DFT results

[r2SCAN] Al3C in R-3m: volume-normalized absorption cross section of a small nanosphere in water (400–700 nm) = 14 μm²/μm³, volume-normalized absorption cross section of a small nanosphere in water (700–1350 nm) = 5.3 μm²/μm³